Simulation summary

We ran HSE06 on Cs4CrSe3S (space group Cm) and found that its cell volume (18 atoms) is 731.6 Å³ and its volume per atom is 40.64 Å³.
We ran rVV10 on chlorine monofluoride (ClF) (space group P21/c) and found that its volume of the unit cell (Z = 4) is 144.3 Å³ and its volume per atom is 18.04 Å³.
We ran r²SCAN on Zr2V2Ru (space group I4/mmm) and found that its unit cell volume (Z = 2) is 172.6 Å³.
We ran PET-OMAD-S (machine-learned potential) on LuNi2 Laves phase (space group Fd-3m) and found that its unit cell volume is 340.4 Å³ and its number of atoms in the cell is 24.
When Ir2CuNi (space group Pmm2) is calculated with PBEsol, the volume of the unit cell is 50.78 Å³, the number of formula units Z is 1 and the volume per atom is 12.69 Å³.
We ran r²SCAN on La5YO9 (space group P31m) and found that its unit cell volume is 239.1 Å³ and its number of formula units Z is 1.
We ran r²SCAN+rVV10 on Ge2Si3 (space group P41212) and found that its unit cell volume is 426.2 Å³ and its number of atoms in the cell is 20.
When Au4In3Sn2Sb (space group P3m1) is calculated with SevenNet-l3i5 (machine-learned potential), the cell volume V (10 atoms) is 248.9 Å³.
When La3Y3Hg3Mg2Al (space group Imm2) is calculated with HSEsol, the cell volume V is 653.0 Å³ and the number of formula units Z is 2.
When ThSbSe (space group P4/nmm) is calculated with SevenNet-l3i5 (machine-learned potential), the volume of the unit cell (Z = 2) is 161.9 Å³ and the volume per atom is 26.99 Å³.
We ran r²SCAN on NaCa3Mn4Te8 (space group R-3m) and found that its unit cell volume (hexagonal axes) is 1356 Å³ and its number of atoms in the cell is 48.
When Li4GaSbO6 (space group C2) is calculated with r²SCAN, the unit cell volume (Z = 2) is 220.1 Å³.